Re2LaB2 in I4/mmm, no. 139 by OFR2 => unit cell volume 169.1 Å³, number of formula units Z 2
Er2Mn2O7 in Fd-3m by PBE+U => unit cell volume 990.0 Å³, number of atoms in the cell 88, volume per atom 11.25 Å³
AlPSe3 in R3, no. 146 by PET-OMAD-S+D3(BJ) (machine-learned potential) => unit cell volume (hexagonal axes) 617.3 Å³, number of atoms in the cell 30
AlBiS3 in R3c, no. 161 by PBEsol => unit cell volume (hexagonal axes) 628.1 Å³, number of formula units Z 6
Mn2O3 in Pbca by r2SCAN => unit cell volume 832.0 Å³, number of atoms in the cell 80
MnNbAs2 in P-3m1 by PBEsol => unit cell volume (4 atoms) 63.22 Å³
Ba3AsPO8 in R3m, no. 160 by PET-OMat-S (machine-learned potential) => unit cell volume (hexagonal axes, Z = 3) 623.2 Å³, volume per atom 15.98 Å³
Hg4BeSe2Te3 in Imm2 by PET-OMat-S (machine-learned potential) => unit cell volume 623.8 Å³, number of formula units Z 2
Nb in Im-3m by r2SCAN => unit cell volume (2 atoms) 36.05 Å³, volume per atom 18.03 Å³
chalcopyrite cadmium silicon diarsenide by PBEsol+D3 => unit cell volume 369.8 Å³, number of formula units Z 4, volume per atom 23.11 Å³
TaZrSr2O6 in P2_1/c, no. 14 by r2SCAN => unit cell volume 269.6 Å³, number of formula units Z 2
CdPTe3 in C2/m, no. 12 by optB88-vdW => unit cell volume 653.1 Å³, number of atoms in the cell 20
AlCl3 (aluminium trichloride) in Pm-3m, no. 221 by r2SCAN => unit cell volume (4 atoms) 100.2 Å³
MnTiGe in P-62m, no. 189 by r2SCAN => unit cell volume (9 atoms) 137.2 Å³, volume per atom 15.25 Å³
ScS2 in C2/m, no. 12 by r2SCAN => unit cell volume 236.1 Å³, number of formula units Z 4
Ga2Se3 (gallium sesquiselenide) in P6_122, no. 178 by CHGNet 0.3.0+D3(BJ) (machine-learned potential) => unit cell volume (Z = 6) 722.9 Å³
TiTe5 in Cmcm, no. 63 by optB86b-vdW => unit cell volume 753.8 Å³, number of formula units Z 4
Sn2Pb3S3Se2 in I4mm, no. 107 by r2SCAN => unit cell volume (20 atoms) 546.9 Å³
wurtzite magnesium monoxide in P6_3mc, no. 186 by revPBE => unit cell volume 49.97 Å³, number of formula units Z 2, volume per atom 12.49 Å³
RhPd2CdPb2 in Cmmm by r2SCAN => unit cell volume 253.9 Å³, number of atoms in the cell 12
PtScY in P4/nmm, no. 129 by rMS-RPBEl => unit cell volume 141.1 Å³, number of formula units Z 2
Cl3F in Cmc2_1, no. 36 by HSE06+D3 => unit cell volume 457.9 Å³, number of atoms in the cell 16
LiH in Fm-3m by revPBE+D3 => unit cell volume 54.80 Å³, number of atoms in the cell 8
Sn3CaSe4 in Pm-3m, no. 221 by r2SCAN => unit cell volume (Z = 1) 216.6 Å³, volume per atom 27.08 Å³
MnNb2Ta2 in Fmmm, no. 69 by r2SCAN+rVV10 => unit cell volume 325.6 Å³, number of formula units Z 4, volume per atom 16.28 Å³
FeCuO3 in R-3, no. 148 by r2SCAN+U+rVV10 => unit cell volume (hexagonal axes) 291.0 Å³, number of formula units Z 6, volume per atom 9.700 Å³
Mg2CuCsSe3 in P4_2/mmc, no. 131 by HSE06 => unit cell volume (Z = 2) 381.6 Å³, volume per atom 27.26 Å³
CoRuMo in P6_3/mmc, no. 194 by PBEsol => unit cell volume 76.91 Å³, number of formula units Z 2, volume per atom 12.82 Å³
FeMnTe2 in P-3m1, no. 164 by PBE => unit cell volume 79.31 Å³, number of atoms in the cell 4, volume per atom 19.83 Å³
MoNbHf2N4 in P3m1, no. 156 by PET-OMat-S (machine-learned potential) => unit cell volume 91.03 Å³, number of formula units Z 1
ScPo (scandium polonide) in P6_3/mmc, no. 194 by r2SCAN+D3(BJ) => unit cell volume (4 atoms) 109.9 Å³, volume per atom 27.47 Å³
Nb2TiSiGe5 in C2, no. 5 by PBEsol => unit cell volume 278.3 Å³, number of formula units Z 2, volume per atom 15.46 Å³